| Formula | Symmetry | Method | Result |
|---|---|---|---|
| Au$_{2}$Ge$_{3}$Si$_{2}$ | Pmma, #51 | r2SCAN | unit cell volume (14 atoms) 290.6 Å³; volume per atom 20.76 Å³ |
| Al$_{4}$ZnAs$_{4}$S | R3m, #160 | r2SCAN | volume of the unit cell (hexagonal axes) 668.6 Å³; number of atoms in the cell 30 |
| AlRbAsH | P6$_{3}$mc, #186 | MACE-MPA-0+D3(BJ) (machine-learned potential) | unit cell volume 181.1 Å³; number of atoms in the cell 8; volume per atom 22.64 Å³ |
| MoHfVC$_{3}$ | P-3m1, #164 | r2SCAN+SOC | unit cell volume 126.1 Å³; number of atoms in the cell 12 |
| Sn$_{4}$Cd$_{4}$Se$_{7}$Te | Pmm2, #25 | PBEsol | unit cell volume (16 atoms) 485.6 Å³ |
| Tl$_{2}$SnCl$_{6}$ (thallium hexachlorostannate) | Fm-3m, #225 | r2SCAN | unit cell volume 1006 Å³; number of formula units Z 4 |
| Cd$_{2}$Hg$_{2}$STe$_{3}$ | Pmmm, #47 | r2SCAN | unit cell volume 211.9 Å³; number of formula units Z 1; volume per atom 26.49 Å³ |
| SmKS$_{2}$ | R-3m, #166 | r2SCAN+rVV10 | volume of the unit cell (hexagonal axes) 319.3 Å³; number of atoms in the cell 12 |